Computed values

1. SnIn2 (10-13) in P-3m1, #164: r2SCAN+rVV10 E_surf 0.4 J/m^2
2. G-phase Ni16Ti6Ge7 (110), without spin polarization: r2SCAN E_surf 1.9 J/m^2
3. orthorhombic AlYO3 (120): r2SCAN E_surf 1.8 J/m^2
4. YNa2KI6 (10-14) in R3, #146: r2SCAN+rVV10 E_surf 0.2 J/m^2